DFT results

| Compound | Space group | Theory | Result |
|---|---|---|---|
| InAl3P4 | R3m | r2SCAN+rVV10 | density-of-states mass of the electrons 0.82 mₑ; electron mass in the lightest direction 0.34 mₑ; electron mass in the heaviest direction 0.38 mₑ; electrons' distance to the next band at their edge 0.75 eV; density-of-states mass of the holes 1.79 mₑ; hole mass in the lightest direction 0.50 mₑ |
| monoclinic WHg$_2$O$_4$ | C2/c | r2SCAN+rVV10 | density-of-states mass of the electrons 1.01 mₑ; electron mass in the lightest direction 0.28 mₑ; electron mass in the heaviest direction 1.22 mₑ; electrons' distance to the next band at their edge 0.58 eV; density-of-states mass of the holes 1.15 mₑ; hole mass in the lightest direction 0.55 mₑ |
| 2H-WSeS | P6$_3$mc | r2SCAN+D4 | density-of-states mass of the electrons 1.79 mₑ; electrons' least distance to the next band, among the states near their edge 0.59 eV; electron mass in the lightest direction 0.52 mₑ; electron mass in the heaviest direction 0.57 mₑ; electrons' distance to the next band at their edge 0.77 eV; density-of-states mass of the holes 0.76 mₑ |
| trigonal GaInTeO$_6$ | P312 | DFT-r2SCAN | density-of-states mass of the electrons 0.25 mₑ; electron mass in the lightest direction 0.25 mₑ; electron mass in the heaviest direction 0.265 mₑ; electrons' distance to the next band at their edge 4.82 eV; density-of-states mass of the holes 17.185 mₑ; hole mass in the lightest direction 1.884 mₑ |
| trigonal Sn$_2$HfSeS$_5$ | P3m1 | r2SCAN+rVV10 | density-of-states mass of the electrons 1.72 mₑ; electron mass in the lightest direction 0.38 mₑ; electron mass in the heaviest direction 4.23 mₑ; electrons' distance to the next band at their edge 0.22 eV; density-of-states mass of the holes 1.22 mₑ; hole mass in the lightest direction 0.29 mₑ |
| tetragonal FeAgSe$_2$ | P$\bar{4}$m2 | DFT-r2SCAN | density-of-states mass of the electrons 2.56 mₑ; electron mass in the lightest direction 1.91 mₑ; electron mass in the heaviest direction 4.85 mₑ; electrons' distance to the next band at their edge 0.41 eV; density-of-states mass of the holes 2.71 mₑ; hole mass in the lightest direction 0.68 mₑ |
| monoclinic ordered Ba$_2$CdSb$_{0.5}$As$_{1.5}$ | Cm | r2SCAN+rVV10 | density-of-states mass of the electrons 0.19 mₑ; electron mass in the lightest direction 0.18 mₑ; electron mass in the heaviest direction 0.25 mₑ; electrons' distance to the next band at their edge 0.73 eV; density-of-states mass of the holes 0.48 mₑ; hole mass in the lightest direction 0.20 mₑ |
| tetragonal GaAgTe$_2$ | I$\bar{4}$2d | r2SCAN+rVV10 | density-of-states mass of the electrons 0.09 mₑ; electron mass in the lightest direction 0.09 mₑ; electron mass in the heaviest direction 0.10 mₑ; electrons' distance to the next band at their edge 1.38 eV; density-of-states mass of the holes 0.43 mₑ; hole mass in the lightest direction 0.26 mₑ |
| rhombohedral ZrAg$_2$TeO$_6$ | R$\bar{3}$ | DFT-r2SCAN | density-of-states mass of the electrons 0.36 mₑ; electron mass in the lightest direction 0.36 mₑ; electron mass in the heaviest direction 0.38 mₑ; electrons' distance to the next band at their edge 2.06 eV; density-of-states mass of the holes 8.01 mₑ; hole mass in the lightest direction 2.26 mₑ |
| triclinic CaGe$_2$O$_5$ | - | DFT-r2SCAN | density-of-states mass of the electrons 0.36 mₑ; electron mass in the lightest direction 0.35 mₑ; electron mass in the heaviest direction 0.40 mₑ; electrons' distance to the next band at their edge 2.52 eV; density-of-states mass of the holes 6.07 mₑ; hole mass in the lightest direction 2.05 mₑ |
| tetragonal Ca$_2$SbI | I4$_1$/amd | DFT-r2SCAN | density-of-states mass of the electrons 0.48 mₑ; electron mass in the lightest direction 0.28 mₑ; electron mass in the heaviest direction 1.14 mₑ; electrons' distance to the next band at their edge 1.32 eV; density-of-states mass of the holes 1.75 mₑ; hole mass in the lightest direction 0.62 mₑ |
| reidite-type HfSiO$_4$ | - | DFT-r2SCAN | density-of-states mass of the electrons 16.27 mₑ; electron mass in the lightest direction 4.06 mₑ; electron mass in the heaviest direction 14.56 mₑ; electrons' distance to the next band at their edge 0.24 eV; density-of-states mass of the holes 6.02 mₑ; hole mass in the lightest direction 1.67 mₑ |
| monoclinic Hg$_2$Mn$_4$Sr$_3$P$_6$ | C2/m | r2SCAN+rVV10 | density-of-states mass of the electrons 0.58 mₑ; electron mass in the lightest direction 0.23 mₑ; electron mass in the heaviest direction 0.70 mₑ; electrons' distance to the next band at their edge 0.39 eV; density-of-states mass of the holes 1.73 mₑ; hole mass in the lightest direction 0.36 mₑ |
| tetragonal SnInF$_3$ | P4/nmm | DFT-r2SCAN | density-of-states mass of the electrons 2.00 mₑ; electron mass in the lightest direction 0.60 mₑ; electron mass in the heaviest direction 0.74 mₑ; electrons' distance to the next band at their edge 0.51 eV; density-of-states mass of the holes 8.24 mₑ; hole mass in the lightest direction 1.70 mₑ |
| beta-BiAgSe$_2$ | - | DFT-r2SCAN | density-of-states mass of the electrons 0.237 mₑ; electron mass in the lightest direction 0.14 mₑ; electron mass in the heaviest direction 0.71 mₑ; electrons' distance to the next band at their edge 1.88 eV; density-of-states mass of the holes 1.586 mₑ; hole mass in the lightest direction 0.273 mₑ |
| orthorhombic perovskite GaYO$_3$ | - | DFT-r2SCAN | density-of-states mass of the electrons 0.48 mₑ; electron mass in the lightest direction 0.42 mₑ; electron mass in the heaviest direction 0.53 mₑ; electrons' distance to the next band at their edge 1.83 eV; density-of-states mass of the holes 4.81 mₑ; hole mass in the lightest direction 2.35 mₑ |
| trigonal Sc$_2$CBr$_2$ | P$\bar{3}$m1 | r2SCAN+rVV10 | density-of-states mass of the electrons 2.14 mₑ; electron mass in the lightest direction 0.44 mₑ; electron mass in the heaviest direction 4.03 mₑ; electrons' distance to the next band at their edge 3.12 eV; density-of-states mass of the holes 2.40 mₑ; hole mass in the lightest direction 0.78 mₑ |
| Hg2BO3 | P-1 | r2SCAN+D4 | density-of-states mass of the electrons 1.21 mₑ; electrons' least distance to the next band, among the states near their edge 0.45 eV; electron mass in the lightest direction 0.31 mₑ; electron mass in the heaviest direction 1.55 mₑ; electrons' distance to the next band at their edge 0.68 eV; density-of-states mass of the holes 2.89 mₑ |
| monoclinic Sn$_2$Li$_2$O$_5$ | C2/m | DFT-r2SCAN | density-of-states mass of the electrons 0.41 mₑ; electron mass in the lightest direction 0.36 mₑ; electron mass in the heaviest direction 0.56 mₑ; electrons' distance to the next band at their edge 3.13 eV; density-of-states mass of the holes 9.36 mₑ; hole mass in the lightest direction 1.33 mₑ |
| monoclinic NbSe$_2$Cl$_2$ | C2/m | DFT-r2SCAN | density-of-states mass of the electrons 4.01 mₑ; electron mass in the lightest direction 0.20 mₑ; electron mass in the heaviest direction 17.19 mₑ; electrons' distance to the next band at their edge 1.20 eV; density-of-states mass of the holes 2.66 mₑ; hole mass in the lightest direction 0.74 mₑ |
| Ba4CdZnAs4 | I222 | r2SCAN+rVV10 | density-of-states mass of the electrons 0.66 mₑ; electron mass in the lightest direction 0.47 mₑ; electron mass in the heaviest direction 1.51 mₑ; electrons' distance to the next band at their edge 0.12 eV; density-of-states mass of the holes 2.45 mₑ; hole mass in the lightest direction 0.39 mₑ |
| tetragonal YOI | P4/nmm | r2SCAN+rVV10 | density-of-states mass of the electrons 5.92 mₑ; electron mass in the lightest direction 1.15 mₑ; electron mass in the heaviest direction 2.40 mₑ; electrons' distance to the next band at their edge 0.00 eV; density-of-states mass of the holes 3.65 mₑ; hole mass in the lightest direction 0.51 mₑ |
| K2CuVSe4 | Fddd | DFT-r2SCAN | density-of-states mass of the electrons 2.436 mₑ; electron mass in the lightest direction 1.41 mₑ; electron mass in the heaviest direction 7.01 mₑ; electrons' distance to the next band at their edge 0.06 eV; density-of-states mass of the holes 2.098 mₑ; hole mass in the lightest direction 0.795 mₑ |
| α-BiI | C2/m | r2SCAN+D4 | density-of-states mass of the electrons 0.45 mₑ; electrons' least distance to the next band, among the states near their edge 0.01 eV; electron mass in the lightest direction 0.12 mₑ; electron mass in the heaviest direction 3.84 mₑ; electrons' distance to the next band at their edge 0.12 eV; density-of-states mass of the holes 0.96 mₑ |